Simulation summary

Compound, Space group, Theory, Result
PdCuAuIn, F4̄3m, r²SCAN, interband imaginary permittivity ε″ at 3 eV 5.1; interband imaginary permittivity ε″ at 5 eV 5.3
ordered Ba₀.₂₅Sr₀.₂₅Ca₀.₅Au, R3̄m, r²SCAN, interband imaginary permittivity ε″ at 0.5 eV 54; interband imaginary permittivity ε″ at 0.75 eV 33; interband imaginary permittivity ε″ at 1 eV 27; interband imaginary permittivity ε″ at 1.25 eV 19; interband imaginary permittivity ε″ at 1.5 eV 13; interband imaginary permittivity ε″ at 2 eV 5.8
Ca₂Cu₃Si₅, Ibam, r²SCAN, interband imaginary permittivity ε″ at 3 eV 18; interband imaginary permittivity ε″ at 5 eV 8.4
La3Ir2Ga3, C2/m, r²SCAN, interband imaginary permittivity ε″ at 0.5 eV 51; interband imaginary permittivity ε″ at 0.75 eV 43; interband imaginary permittivity ε″ at 1 eV 32; interband imaginary permittivity ε″ at 1.25 eV 27; interband imaginary permittivity ε″ at 1.5 eV 26; interband imaginary permittivity ε″ at 2 eV 20
LaCoAl, C2/m, r²SCAN, interband imaginary permittivity ε″ at 3 eV 18; interband imaginary permittivity ε″ at 5 eV 7.6
Y₅Ir₂Ge, I4/mcm, r²SCAN, interband imaginary permittivity ε″ at 0.5 eV 66; interband imaginary permittivity ε″ at 0.75 eV 43; interband imaginary permittivity ε″ at 1 eV 28; interband imaginary permittivity ε″ at 1.25 eV 23; interband imaginary permittivity ε″ at 1.5 eV 23; interband imaginary permittivity ε″ at 2 eV 19
Mg3Ni6Ga2, Im-3m, r²SCAN, interband imaginary permittivity ε″ at 3 eV 8.8; interband imaginary permittivity ε″ at 5 eV 5.7
RhGe₂, C2/m, r²SCAN, interband imaginary permittivity ε″ at 3 eV 18; interband imaginary permittivity ε″ at 5 eV 15